Computed values

NaCrO2 (space group C2/m) / PET-OMat-S+D3(BJ) (machine-learned potential) / unit cell volume 83.54 Å³ / number of formula units Z 2
In3AlSb2As2 (space group P3m1) / LAK / conventional cell volume 255.9 Å³ / number of formula units Z 1
PbGe (space group Imm2) / SevenNet-l3i5 (machine-learned potential) / unit-cell volume 536.3 Å³ / number of formula units Z 8
PrSeCl (space group P4/nmm) / SevenNet-0 (machine-learned potential) / unit cell volume 150.0 Å³ / number of atoms in the cell 6
Ca2Au4Zn3Ga (space group P-4m2) / DFT (PBEsol) / volume of the conventional unit cell 195.6 Å³ / number of atoms in the cell 10
ThHfO4 (space group P-4m2) / HSE06 hybrid DFT / unit cell volume (6 atoms) 75.84 Å³
VPd2 (space group Immm) / r2SCAN meta-GGA / volume of the unit cell (6 atoms) 84.68 Å³
Ta2IrCo3Ni2 (space group Cmmm) / r2SCAN meta-GGA / volume of the conventional unit cell 199.4 Å³ / number of atoms in the cell 16 / volume per atom 12.46 Å³
Sr2UVO6 (space group P21/c) / r²SCAN+U / unit-cell volume (20 atoms) 275.0 Å³
Ba2Au2Te2Se (space group C2/m) / HSE06 hybrid DFT / unit-cell volume 498.8 Å³ / number of formula units Z 2
Ta2W2CN3 (space group Imm2) / SevenNet-0 (machine-learned potential) / cell volume V 173.2 Å³ / number of atoms in the cell 16
Ta3Pb3SeS5 (space group P31m) / PET-OMat-S (machine-learned potential) / cell volume V 272.6 Å³ / number of formula units Z 1